Li2MgF4 in P4122 by r²SCAN => mass density 2.71 g/cm³, energy relative to competing phases 17 meV per atom, energy of cohesion 4.64 eV/atom
monoclinic ordered VMoSi₃.₅Ge₀.₅ in #8 by r²SCAN => mass density 5.902 g/cm³, mean NN distance 2.569 angstrom, lattice parameter a 7.835 angstrom, lattice parameter b 4.499 angstrom, c-axis lattice parameter 8.987 angstrom, β angle of the conventional unit cell 90.04 deg
Al0.933Co0.067P in F-43m, random alloy by r²SCAN => mass density 2.47 g/cm³
amorphous Si64Ta36 oxide by a learned potential => ρ 3.914 g/cm³, atomic density 63.521 atoms/nm³, coordination number averaged over all cations 4.434
CoBe6 in R-3 by LDA => mass density 3.42 g/cm³, energy relative to competing phases 82 meV per atom, Fermi-level density of states 0.35 per eV per atom
Y2SiTe in R-3m by r²SCAN => mass density 5.02 g/cm³, energy relative to competing phases 10 meV per atom, energy of cohesion 5.10 eV/atom, Fermi-level density of states 0.11 per eV per atom
rhombohedral KBr₂ in #166 by r²SCAN => mass density 2.417 g/cm³, mean NN distance 2.875 angstrom, lattice parameter a 5.361 angstrom, c-axis lattice parameter 32.95 angstrom, mean first-shell distance ⟨R⟩ for the Br site 2.713 angstrom
monoclinic Rb₂B₂Se₇ in #15 by r²SCAN => mass density 3.89 g/cm³, energy relative to competing phases -17 meV per atom, energy of cohesion 3.49 eV/atom
Co2UN2 in Pmmn by r²SCAN => mass density 10.52 g/cm³, energy relative to competing phases 157 meV per atom, energy of cohesion 5.68 eV/atom, Fermi-level density of states 0.71 per eV per atom
orthorhombic V₂O₅ in #62 by r2SCAN+rVV10 => mass density 3.49 g/cm³, energy relative to competing phases 26 meV per atom, energy of cohesion 5.93 eV/atom; vs measured: V2O5 (Pmmn): cohesive energy 5.6292 eV per atom (0 K); V2O5 (shcherbinaite, Pmmn): density 3.36 g/cm³ (synthetic)
tetragonal CaO₂ in #139 by r2SCAN+rVV10 => mass density 3.39 g/cm³, energy relative to competing phases 76 meV per atom, energy of cohesion 4.79 eV/atom; vs measured: density 3.23 g/cm³
triclinic InTaF₈ in #2 by r2SCAN+rVV10 => mass density 4.63 g/cm³, energy relative to competing phases 19 meV per atom, energy of cohesion 5.02 eV/atom
La3Co4Si4 in Immm by r²SCAN => mass density 6.30 g/cm³, energy relative to competing phases 103 meV per atom, energy of cohesion 5.03 eV/atom, Fermi-level density of states 0.70 per eV per atom
CaNdAlO4 in I4mm by r²SCAN => mass density 5.56 g/cm³, energy relative to competing phases 12 meV per atom; vs measured: CaNdAlO4 (K2NiF4 type, I4/mmm): density 5.52 g/cm³
hexagonal PbAs₂O₆ in #193 by r²SCAN => mass density 6.58 g/cm³, energy relative to competing phases -67 meV per atom, energy of cohesion 4.24 eV/atom; vs measured: PbAs2O6 (P-31m): density 6.42 g/cm³ (288 K, specific gravity 15/15 C, crystalline salt)
chalcopyrite AgGaSe₂ by r²SCAN => mass density 5.60 g/cm³, energy relative to competing phases -39 meV per atom, energy of cohesion 3.23 eV/atom; vs measured: density 5.84 g/cm³ (chalcopyrite, X-ray), cohesive energy 3.651 eV per atom (mass spectrometry)